Computed values

With r²SCAN+U, we obtain for Ru2CoBa3O9 (Cmcm) a unit cell volume of 818.4 Å³ and a number of formula units Z of 4. Calculations on epsilon-Ni3N with GGA-PBE yield a unit cell volume (8 atoms) of 79.33 Å³ and a volume per atom of 9.916 Å³. With r²SCAN+U, we obtain for VIn3O6 (Ia-3) a cell volume V (Z = 8) of 995.2 Å³. With PET-OMat-S (machine-learned potential), we obtain for B3P2N (Cmc21) a unit cell volume (24 atoms) of 229.7 Å³. With GGA-PBEsol, we obtain for SrPo4Te3 (Pm-3m) a volume of the unit cell (8 atoms) of 279.4 Å³. Calculations on InPrN2 (Pna2_1) with GGA-PBEsol yield a conventional cell volume of 286.6 Å³ and a number of atoms in the cell of 16. Calculations on Cd2ZnSTe2 (P3m1) with HSE yield a unit cell volume of 179.8 Å³ and a number of formula units Z of 1. With LDA, we obtain for Sn3SSeTe (P3m1) a cell volume (Z = 1) of 156.1 Å³. With PET-OMAD-S (machine-learned potential), we obtain for chalcopyrite SnMgAs2 a cell volume V of 441.2 Å³, a number of formula units Z of 4 and a volume per atom of 27.57 Å³. With GGA-PBE, we obtain for Pb2BiNbO6 (Amm2) a unit-cell volume of 365.5 Å³ and a number of atoms in the cell of 20. With r²SCAN+D3(BJ), we obtain for AlInAuCuTe4 (C2) a unit cell volume (16 atoms) of 474.0 Å³. Calculations on langbeinite-type Be3Ca2Cs2F12 with r²SCAN yield a unit cell volume of 1206 Å³ and a number of atoms in the cell of 76. Calculations on Mn2BeF6 (C2/c) with r²SCAN+U yield a conventional cell volume of 429.1 Å³ and a number of atoms in the cell of 36. Calculations on Ga2AuPd2Sr (Cmmm) with r²SCAN yield a volume of the conventional unit cell (Z = 2) of 230.3 Å³. With BEEF-vdW, we obtain for Sc3SiC (Pm-3m) a unit cell volume of 86.46 Å³, a number of atoms in the cell of 5 and a volume per atom of 17.29 Å³. Calculations on cubic perovskite KMnF3 (Pm-3m) with AM05 yield a cell volume V (Z = 1) of 73.70 Å³ and a volume per atom of 14.74 Å³. Calculations on CdSnPbSe3 (I4mm) with GGA-PBEsol yield a cell volume of 311.0 Å³ and a number of formula units Z of 2. With r²SCAN, we obtain for Ba3O2(O2) (I4/mmm) a volume of the conventional unit cell of 275.8 Å³, a number of formula units Z of 2 and a volume per atom of 19.70 Å³. With r²SCAN+rVV10, we obtain for BiSnMgBa (I4/mmm) a conventional cell volume (16 atoms) of 534.6 Å³. Calculations on InGa6As5Sb2 (Imm2) with PET-MAD-S 1.6 (machine-learned potential) yield a volume of the unit cell of 707.3 Å³ and a number of formula units Z of 2. With r²SCAN, we obtain for HgPb5Se6 (C2/m) a conventional cell volume of 685.6 Å³, a number of atoms in the cell of 24 and a volume per atom of 28.57 Å³. Calculations on Sr (Im-3m) with WC yield a unit cell volume of 98.16 Å³ and a number of atoms in the cell of 2. Calculations on SnSi2Ge3 (Pmn2_1) with GGA-PBEsol yield a conventional cell volume (Z = 2) of 282.0 Å³. With r²SCAN0, we obtain for HfRb2O3 (P2_1/m) a unit-cell volume of 847.4 Å³ and a number of formula units Z of 6. Calculations on TiSrO3 (R-3) with rigid-ion Morse (force field) yield a cell volume (hexagonal axes, 30 atoms) of 410.8 Å³. Calculations on AlSb2O4Br (P4/mmm) with r²SCAN+D4 yield a volume of the conventional unit cell of 114.7 Å³ and a number of atoms in the cell of 8. With r²SCAN+rVV10, we obtain for PtBaSb (P6_3/mmc) a unit cell volume of 176.1 Å³ and a number of formula units Z of 2. With r²SCAN+rVV10, we obtain for BaSiTeO6 (P312) a volume of the unit cell (Z = 1) of 124.4 Å³ and a volume per atom of 13.82 Å³. Calculations on AgBiF4 (P4/mmm) with HSE yield a unit cell volume (6 atoms) of 93.23 Å³. Calculations on Pd4Mo (R-3m) with r²SCAN+D3(BJ)-ATM yield a conventional cell volume (hexagonal axes, 15 atoms) of 222.7 Å³ and a volume per atom of 14.85 Å³. With r²SCAN, we obtain for Zn2PtLa (Cmcm) a cell volume V (Z = 4) of 319.7 Å³. Calculations on Hg5Cd2S4Se3 (R3m) with GGA-PBEsol yield a unit-cell volume (hexagonal axes, Z = 3) of 1124 Å³.